DFT results

formula, symmetry, method, E_form [eV/atom]
Ti2MoTc3, P4/mmm, DFT-r2SCAN, -0.44